Computed values

Q: What does r2SCAN+rVV10 with HSE06 band edges give for a LaRhO₃ (001)/cubic La₂O₃ (110) stack?
A: The hole barrier from the film into the substrate is 1.30 eV and the electron barrier from the substrate into the film is -1.46 eV.

Q: What does r2SCAN+rVV10 with HSE06 band edges give for CdTe (110) contacted by Pt (110) (remark: this method failed a lab check: a barrier's change between two metals on one substrate)?
A: The Ec − EF at the interface is 0.326 eV and the EF − Ev at the interface is 0.965 eV.
Experiment gives Pt on CdTe a Schottky barrier for electrons of 0.89 eV (300 K, n-type) and a Schottky barrier for holes of 0.75 eV (p-type).

Q: What does PBEsol+DMFT give for VPt₄Ge₃ [I4/mmm] (constrained to the VRu₄Ge₃ lattice)?
A: The largest paramagnetic-state d-shell local moment at long times is 1.979 μ_B and the largest unscreened (instantaneous) d-shell local moment is 2.483 μ_B.

Task: estimate the DFT (r2SCAN) result for TiTa₄MoAs₆ (10-12) [P-6m2].
Answer: γ_surf 1.80 J m⁻²